First-principles data

At the RPBE level, a (01-11)-oriented EuGe2-type CaSi2 surface (No. 164) shows an adsorption energy of H by RPBE of -0.30 eV, an adsorption energy of N by RPBE of -0.48 eV and an adsorption energy of H less that of N by RPBE of 0.183 eV.
According to RPBE, the (110) surface of Ce11Ni4In9 (Cmmm) has an adsorption energy of H by RPBE of -0.671 eV, an adsorption energy of CO by RPBE of -2.33 eV and an adsorption energy of H less that of CO by RPBE of 1.66 eV.
At the RPBE level, the (0001) surface of Co5Al4Si6 (R-3m) (slab: large) shows an adsorption energy of H by RPBE of -0.35 eV, an adsorption energy of S by RPBE of -0.99 eV and an adsorption energy of H less that of S by RPBE of 0.64 eV.
At the RPBE level, a (0001)-oriented hexagonal Nb3S4 surface (No. 176) shows an adsorption energy of H by RPBE of -0.85 eV.